DFT results

Calculations on La3BS6 (Cmc21) (at 300 K) with r2SCAN yield a phonon frequency at which cumulative κ_lat reaches 50% of the total of 36 cm-1 and a phonon frequency at which cumulative κ_lat reaches 90% of the total of 103 cm-1.
Calculations on cobalt phosphosulfide (Pbca, orthorhombic) (temperature: 600 K) with r2SCAN yield a phonon frequency at which cumulative κ_lat reaches 50% of the total of 139 cm-1 and a phonon frequency at which cumulative κ_lat reaches 90% of the total of 246 cm-1.
With r2SCAN, we obtain for AgCaSe₃Y (P2₁/m, monoclinic) (temperature: 300 K) a phonon frequency at which cumulative κ_lat reaches 50% of the total of 30 cm-1 and a phonon frequency at which cumulative κ_lat reaches 90% of the total of 147 cm-1.
With r²SCAN+rVV10, we obtain for Ac₃Cs₃Se₈Th (R3̄m, rhombohedral) (temperature: 300 K) a phonon frequency at which cumulative κ_lat reaches 50% of the total of 27 cm-1 and a phonon frequency at which cumulative κ_lat reaches 90% of the total of 78 cm-1.
With r2SCAN, we obtain for Ba₂CuMg₂P₃ (P6₃/mmc, hexagonal) (temperature: 300 K) a phonon frequency at which cumulative κ_lat reaches 50% of the total of 67 cm-1 and a phonon frequency at which cumulative κ_lat reaches 90% of the total of 206 cm-1.
With r2SCAN, we obtain for Sr2GeAsN (P21/m) (at 300 K) a phonon frequency at which cumulative κ_lat reaches 50% of the total of 49 cm-1 and a phonon frequency at which cumulative κ_lat reaches 90% of the total of 132 cm-1.
Calculations on Cu₃Se₂TaTe₂ (Cmm2, orthorhombic) (temperature: 300 K) with r²SCAN+rVV10 yield a phonon frequency at which cumulative κ_lat reaches 50% of the total of 33 cm-1 and a phonon frequency at which cumulative κ_lat reaches 90% of the total of 58 cm-1.
Calculations on BiMg₂O₆P (Pnma, orthorhombic) (temperature: 600 K) with r2SCAN yield a phonon frequency at which cumulative κ_lat reaches 50% of the total of 56 cm-1 and a phonon frequency at which cumulative κ_lat reaches 90% of the total of 392 cm-1.
Calculations on F₆FeV (R3̄, rhombohedral) (temperature: 600 K) with r²SCAN+U yield a phonon frequency at which cumulative κ_lat reaches 50% of the total of 82 cm-1 and a phonon frequency at which cumulative κ_lat reaches 90% of the total of 308 cm-1.
With r2SCAN, we obtain for calcium magnesium pyrophosphate (P1̄, triclinic) (temperature: 300 K) a phonon frequency at which cumulative κ_lat reaches 50% of the total of 82 cm-1 and a phonon frequency at which cumulative κ_lat reaches 90% of the total of 298 cm-1.
Calculations on orthorhombic BaSi2 (Pnma) (at 300 K) with r2SCAN yield a phonon frequency at which cumulative κ_lat reaches 50% of the total of 31 cm-1 and a phonon frequency at which cumulative κ_lat reaches 90% of the total of 77 cm-1.
Calculations on CeLiO₂ (P2₁/c, monoclinic) (temperature: 300 K) with r²SCAN+U yield a phonon frequency at which cumulative κ_lat reaches 50% of the total of 54 cm-1 and a phonon frequency at which cumulative κ_lat reaches 90% of the total of 275 cm-1.
With r2SCAN, we obtain for ordered Hf₀.₇₅Zr₀.₂₅O₂ (P1, triclinic) (temperature: 300 K) a phonon frequency at which cumulative κ_lat reaches 50% of the total of 66 cm-1 and a phonon frequency at which cumulative κ_lat reaches 90% of the total of 242 cm-1.
Calculations on Ga2AlVO6 (C2/c) (at 300 K) with r²SCAN+U yield a phonon frequency at which cumulative κ_lat reaches 50% of the total of 78 cm-1 and a phonon frequency at which cumulative κ_lat reaches 90% of the total of 198 cm-1.
With r2SCAN, we obtain for Ti4CN3 (Pm-3m) (at 600 K) a phonon frequency at which cumulative κ_lat reaches 50% of the total of 153 cm-1 and a phonon frequency at which cumulative κ_lat reaches 90% of the total of 240 cm-1.
Calculations on MnGe (P213) (at 300 K) with r2SCAN yield a phonon frequency at which cumulative κ_lat reaches 50% of the total of 55 cm-1 and a phonon frequency at which cumulative κ_lat reaches 90% of the total of 133 cm-1.
Calculations on SbSrZn (C2/m, monoclinic) (temperature: 600 K) with r²SCAN+rVV10 yield a phonon frequency at which cumulative κ_lat reaches 50% of the total of 38 cm-1 and a phonon frequency at which cumulative κ_lat reaches 90% of the total of 93 cm-1.
Calculations on sodium stannate (C2/c, monoclinic) (temperature: 600 K) with r2SCAN yield a phonon frequency at which cumulative κ_lat reaches 50% of the total of 76 cm-1 and a phonon frequency at which cumulative κ_lat reaches 90% of the total of 218 cm-1.
Calculations on BiSiTe₃ (R3̄, rhombohedral) (temperature: 300 K) with r²SCAN+rVV10 yield a phonon frequency at which cumulative κ_lat reaches 50% of the total of 25 cm-1 and a phonon frequency at which cumulative κ_lat reaches 90% of the total of 61 cm-1.
Calculations on Ca₃IrO₆ (P2₁/c, monoclinic) (temperature: 300 K) with r2SCAN yield a phonon frequency at which cumulative κ_lat reaches 50% of the total of 58 cm-1 and a phonon frequency at which cumulative κ_lat reaches 90% of the total of 189 cm-1.
With r2SCAN, we obtain for Al₄As₄CdSe (R3m, rhombohedral) (temperature: 600 K) a phonon frequency at which cumulative κ_lat reaches 50% of the total of 82 cm-1 and a phonon frequency at which cumulative κ_lat reaches 90% of the total of 128 cm-1.
Calculations on AsGaO₆Sn (P3̄1c, trigonal) (temperature: 300 K) with r2SCAN yield a phonon frequency at which cumulative κ_lat reaches 50% of the total of 86 cm-1 and a phonon frequency at which cumulative κ_lat reaches 90% of the total of 211 cm-1.
With r2SCAN, we obtain for ZnZrNb2O8 (P2) (at 300 K) a phonon frequency at which cumulative κ_lat reaches 50% of the total of 70 cm-1 and a phonon frequency at which cumulative κ_lat reaches 90% of the total of 254 cm-1.
With r2SCAN, we obtain for sulvanite-type copper niobium selenide (temperature: 600 K) a phonon frequency at which cumulative κ_lat reaches 50% of the total of 29 cm-1 and a phonon frequency at which cumulative κ_lat reaches 90% of the total of 69 cm-1.
With r2SCAN, we obtain for PdPt₄S₈ (R3̄m, rhombohedral) (temperature: 300 K) a phonon frequency at which cumulative κ_lat reaches 50% of the total of 49 cm-1 and a phonon frequency at which cumulative κ_lat reaches 90% of the total of 169 cm-1.
Calculations on BaCo2(PO4)2 (R-3) (at 300 K) with r²SCAN+U yield a phonon frequency at which cumulative κ_lat reaches 50% of the total of 61 cm-1 and a phonon frequency at which cumulative κ_lat reaches 90% of the total of 218 cm-1.
With r²SCAN+U, we obtain for Co2(TeO3)F2 (Pnma) (at 300 K) a phonon frequency at which cumulative κ_lat reaches 50% of the total of 54 cm-1 and a phonon frequency at which cumulative κ_lat reaches 90% of the total of 173 cm-1.
With r2SCAN, we obtain for SnTa2O6 (C2/c) (at 600 K) a phonon frequency at which cumulative κ_lat reaches 50% of the total of 58 cm-1 and a phonon frequency at which cumulative κ_lat reaches 90% of the total of 399 cm-1.
Calculations on La2(CN2)NCl (Cmmm) (at 300 K) with r2SCAN yield a phonon frequency at which cumulative κ_lat reaches 50% of the total of 62 cm-1 and a phonon frequency at which cumulative κ_lat reaches 90% of the total of 215 cm-1.
Calculations on BaSn2S5 (Pccn) (at 300 K) with r²SCAN+rVV10 yield a phonon frequency at which cumulative κ_lat reaches 50% of the total of 36 cm-1 and a phonon frequency at which cumulative κ_lat reaches 90% of the total of 129 cm-1.
With r²SCAN+rVV10, we obtain for CaSe₃Sr₂ (Immm, orthorhombic) (temperature: 600 K) a phonon frequency at which cumulative κ_lat reaches 50% of the total of 63 cm-1 and a phonon frequency at which cumulative κ_lat reaches 90% of the total of 115 cm-1.
With r2SCAN, we obtain for BaO₈P₂Pd (R3̄, rhombohedral) (temperature: 600 K) a phonon frequency at which cumulative κ_lat reaches 50% of the total of 59 cm-1 and a phonon frequency at which cumulative κ_lat reaches 90% of the total of 269 cm-1.